## Fr2PoSe4 (Cmcm)
r²SCAN+rVV10 results
total magnetic moment per formula unit: 0.00 μB

## hexagonal Co$_2$Ni$_2$InSb (P-6m2)
DFT (r2SCAN) results
remark: not the ground state
total magnetic moment per formula unit: 3.20 μB

## tetragonal MnRh$_4$Sn$_6$ (I-42m)
DFT (r2SCAN) results
remark: the magnetic order is undecided
total magnetic moment per formula unit: 0.00 μB

## tetragonal Mn$_7$Rh$_3$ (I4$_1$md)
DFT (r2SCAN) results
total magnetic moment per formula unit: 0.00 μB

## monoclinic NbSe$_2$Cl$_2$ (C2/m)
optB86b-vdW results
total magnetic moment per formula unit: 0.00 μB

## tetragonal Ca$_3$Rh$_2$Bi$_3$ (P4/mmm)
r²SCAN+rVV10 results
remark: the magnetic order is undecided
total magnetic moment per formula unit: 0.83 μB

## lacunar spinel AlV$_4$S$_8$ (F-43m)
LAK results
total magnetic moment per formula unit: 7.00 μB

## Zr2CrFeGe2 (P21/m)
DFT (r2SCAN) results
total magnetic moment per formula unit: 0.00 μB

## Tl2UGeTe4 (P2/m)
r²SCAN+rVV10 results
total magnetic moment per formula unit: 0.00 μB

## tetragonal CrCo (P4/mmm)
DFT (r2SCAN) results
remark: the magnetic order is undecided
total magnetic moment per formula unit: 0.00 μB

## rhombohedral ZrCo$_3$ (R-3m)
DFT (r2SCAN) results
total magnetic moment per formula unit: 3.7 μB

## orthorhombic Y$_2$Te$_3$ (Fddd)
r²SCAN+rVV10 results
total magnetic moment per formula unit: 0.00 μB

## trigonal AlSiP (P3m1)
DFT (r2SCAN) results
total magnetic moment per formula unit: 0.00 μB

## hexagonal MnAl$_6$Pb$_2$ (P-62m)
HISS results
remark: another spin order may be lower
total magnetic moment per formula unit: 2.12 μB

## Rb3Mn2Br7 (I4/mmm)
hybrid DFT (HSE06) results
remark: not the ground state
total magnetic moment per formula unit: 10.00 μB

## RbNa2CoO4 (I-42m)
DFT (PBE) results
total magnetic moment per formula unit: 0.00 μB

## UTaO4 (R-3m)
r²SCAN+U results
remark: the magnetic order is undecided
total magnetic moment per formula unit: 3.0 μB

## rhombohedral CdMnSeTe (R3m)
revTPSS results
remark: not the ground state
total magnetic moment per formula unit: 5.0 μB

## ZrRu2 (P63/mmc)
DFT (r2SCAN) results
total magnetic moment per formula unit: 0.00 μB

## tetragonal NbP (I4$_1$md)
DFT (r2SCAN) results
total magnetic moment per formula unit: 0.00 μB

## cubic Ba$_2$RuO$_6$ (Fm-3m)
DFT (r2SCAN) results
total magnetic moment per formula unit: 0.00 μB

## orthorhombic Rb$_2$VCl$_3$F (Immm)
r²SCAN+D3(BJ) results
remark: not the ground state
total magnetic moment per formula unit: 3.00 μB

## monoclinic CsRbPa$_2$Se$_6$ (P2$_1$/m)
DFT (r2SCAN) results
total magnetic moment per formula unit: 0.00 μB

## triclinic CsRbPdGe$_2$ (P-1)
DFT (PBEsol) results
total magnetic moment per formula unit: 0.00 μB

## triclinic RbNi$_2$O$_3$ (P-1)
PBE+U results
remark: another spin order may be lower
total magnetic moment per formula unit: 3.0 μB

## BaCuPuS3 (Cmcm)
DFT (r2SCAN) results
total magnetic moment per formula unit: 5.00 μB

## Tl3Hg3ScO3 (C2/m)
r²SCAN+rVV10 results
total magnetic moment per formula unit: 0.00 μB

## tetragonal Pd$_2$OCl$_2$ (I4$_1$/amd)
DFT (r2SCAN) results
total magnetic moment per formula unit: 0.00 μB

## monoclinic ReOsGaAl$_2$Si (C2)
HSEsol results
total magnetic moment per formula unit: 0.00 μB

## UCuP2 (P4/nmm)
hybrid DFT (HSE06) results
remark: another spin order may be lower
total magnetic moment per formula unit: 2.10 μB

## tetragonal CsPd$_2$Pb$_2$ (I4/mmm)
DFT (r2SCAN) results
total magnetic moment per formula unit: 0.00 μB

## Sc4RhPt6Ga6 (Im-3m)
DFT (r2SCAN) results
total magnetic moment per formula unit: 0.00 μB